Crystal, Space group, Case, Method, Remark, Result
hexagonal CeLi₂Zn₃, "P6/mmm, no. 191", -, r²SCAN, -, DOS near E_F (about ±0.2 eV) 1.848 states/eV per atom; spin polarisation near the Fermi level 68.36 %; maximum local spin moment 0.793 μB
tetragonal Ag₈Ge, "I4/mmm, no. 139", -, r²SCAN, -, imaginary dielectric function ε_2 (interband only) at 0.5 eV 110; imaginary dielectric function ε_2 (interband only) at 0.75 eV 97; imaginary dielectric function ε_2 (interband only) at 1 eV 52; imaginary dielectric function ε_2 (interband only) at 1.25 eV 32; imaginary dielectric function ε_2 (interband only) at 1.5 eV 17; imaginary dielectric function ε_2 (interband only) at 2 eV 9.0
BaCeAlS4, P21/m, -, r2SCAN+rVV10, -, absolute value of eQV_zz/h at the aluminum nucleus 2.16 MHz; Al NQR frequency ν_NQR (highest line) 0.612 MHz
monoclinic Pt₅In₂S₆, "P2₁/c, no. 14", -, r²SCAN, -, elastic stiffness constant C46 4.1 GPa
monoclinic CrTe₃, "P2₁/c, no. 14", -, r2SCAN+rVV10, -, calculated electronic band gap of a single layer 0.75 eV; calculated lowest spin-allowed direct gap of the isolated layer 0.89 eV; calculated monolayer band gap with spin-orbit coupling 0.68 eV
orthorhombic BaYZn₃CoO₇, "Cmc2₁, no. 36", -, r2SCAN+U, has imaginary modes; without LO-TO splitting, highest-frequency Γ mode without LO–TO splitting 668 cm-1
cubic ScAl₃(100) contact on cubic BP(100), -, -, r2SCAN+rVV10 with HSE06 band edges, this method failed a lab check: a barrier's change between two metals on one substrate, electron barrier height 1.27 eV; hole barrier height 0.68 eV
LaPt4Al6, P-6m2, -, r²SCAN, -, bulk elastic modulus 150 GPa
C26H32N2O8, P-1, -, r2SCAN+rVV10, -, per-atom electron population of the occupied C(2p) states 2.7; band center ε_2p − E_VBM of occupied C states -4.63 eV; per-atom electron population of the occupied H(1s) states 0.7; band center ε_1s − E_VBM of occupied H states -5.27 eV; per-atom electron population of the occupied O(2p) states 4.7; band center ε_2p − E_VBM of occupied O states -3.95 eV
ScO, R-3m, -, r²SCAN, -, perceptual lightness L* 72; a* value 0.00; colour coordinate b* 4; CIELAB chroma 4
monoclinic AgBi₂Se₃Cl, "P2₁/m, no. 11", "vanadium dopant on a Bi site, 2e Wyckoff site, (x, y, z) = (0.53, 0.25, 0.34)", r2SCAN+rVV10 with HSE06 band edges, -, unpaired-spin count for q = +2 0.00; unpaired-spin count for q = +1 1; unpaired-spin count for q = 0 2; unpaired-spin count for q = -1 3
cubic Cs₂HgCdCl₆, "Fm-3m, no. 225", -, r2SCAN+rVV10, -, cesium electric field gradient (V_zz) 0.00 ×10²¹ V/m²; chlorine electric field gradient (V_zz) 14.5 ×10²¹ V/m²; EFG asymmetry parameter η at the Cl site 0.00; absolute value of eQV_zz/h at the chlorine nucleus 28.6 MHz; Cl NQR frequency ν_NQR (highest line) 14.3 MHz